Computed values

Q: What does r2SCAN meta-GGA give for monoclinic Ga6InAg2 [C2/m]?
A: The E_hull is 99 meV/atom, the E_coh is 2.72 eV per atom, the density of states at the Fermi level is 0.33 per eV per atom, the band value of the electronic specific heat coefficient is 6.93 mJ/(mol K²) and the density is 7.17 g/cm³.

Q: What does r2SCAN meta-GGA give for tetragonal Ga4Au8Ca [I4/mmm]?
A: The E_hull is 63 meV/atom, the E_coh is 3.42 eV per atom, the density of states at the Fermi level is 0.32 per eV per atom, the band value of the electronic specific heat coefficient is 9.6 mJ/(mol K²), the density is 13.45 g/cm³ and the E_form (SOC) is -0.289 eV per atom.